Simulation summary

At the HSE06 hybrid DFT level, Cs2CaMnCl6 [Fm-3m] shows a sizes of the largest moments within atomic spheres (Mn) of 4.50 μB. According to r²SCAN+rVV10, Rb2LiEuBr6 [Fm-3m] has a mean electron effective mass of 10.00 electron masses. According to r²SCAN+rVV10, InGaSb2(100) [P-4m2] [zincblende (110)] with a GaSb(110) [F-43m] overlayer has a work of separation of 1.27 J/m², a shortest distance across of 2.65 Å and an interface dipole of -0.00846 eV. According to r2SCAN meta-GGA, a complex of Al incorporated on the Sn sublattice and a vacant O site in rutile tin dioxide [P4_2/mnm] has a lowest energy found relative to the nearest pair (charge +1, 3.61 Å apart) of 0.72 eV, a lowest energy found relative to the nearest pair (charge +1, 3.81 Å apart) of 0.91 eV, a lowest energy found relative to the nearest pair (charge +1, 4.26 Å apart) of 0.79 eV, a lowest energy found relative to the nearest pair (charge +1, 4.67 Å apart) of 0.75 eV and a lowest energy found relative to the nearest pair (charge +1, 4.83 Å apart) of 0.80 eV. According to r2SCAN meta-GGA, ordered Hf0.5Zr0.5MoSi [Cm] has a resistivity at 300 K of 51.6 μΩ cm. At the r²SCAN with HSE06 band edges level, the amorphous Al2O3/PbSc interface (remark: a learned potential made the glass; doubtful) shows a hole barrier of 4.78 eV. According to HSE06 hybrid DFT, the ZnGeP2(100) [I-42d]/ZnGeAs2(100) [I-42d] heterojunction, lattice match 3 (remark: not checked against measurements) has a valence offset (film less substrate) of -0.44 eV and a conduction offset (film less substrate) of 0.38 eV. At the PET-OMat-S (machine-learned potential) level, ordered Ga0.25Al0.75P0.5As0.5 [Amm2] shows an elastic Debye temperature of 418.7 K. At the r²SCAN+SOC level, YTaAs [I4/mmm] (+0.75% biaxial strain in the (001) plane) shows a density of states within about 0.2 eV of the Fermi level of 0.586 states/eV per atom, an energy relative to the unstrained cell of 1.925 meV/atom and a mean in-plane stress, positive in tension of 1.992 GPa. At the DFT (PBEsol) level, Pb2CdSn3S6 [C2/m] (remark: doubtful: the gap is so narrow that the bands may be inverted) shows a mean electron effective mass of 0.15 electron masses. According to r2SCAN meta-GGA, MnIr3Al2 [P4/mmm] has a mean Bader basin volume (Mn) of 9.5 Å³, a mean Bader basin volume (Ir) of 21.4 Å³ and a mean Bader basin volume (Al) of 4.2 Å³. According to r²SCAN+U shifted to the HSE06 gap, La2MnRhO6 [C2/m] has a refractive index at long wavelengths of 2.53, an electronic permittivity of 6.40, a refractive index at 589 nm of 3.11, a birefringence at long wavelengths of 0.246, a birefringence at 589 nm of 0.929 and an onset of direct absorption at 1 per μm of 2.04 eV. According to r2SCAN meta-GGA, LiSr2InGe2 [Pnma] has a states at the Fermi level of 0.009 per eV per atom. According to r²SCAN+rVV10 shifted to the HSE06 gap, C6H8Br2O2S [P-1] has a refractive index at long wavelengths of 1.76, an electronic permittivity of 3.09, a refractive index at 589 nm of 1.80, a birefringence at long wavelengths of 0.206, a birefringence at 589 nm of 0.248 and a Abbe number of 26. At the SCAN level, ordered Si0.5Ge0.5 [P-3m1] shows a volume of 21.3 Å³ per atom. According to MACE-MPA-0 (machine-learned potential), Sc2MnAuC [P4/mmm] (remark: not the ground state) has a bulk modulus of 89 GPa.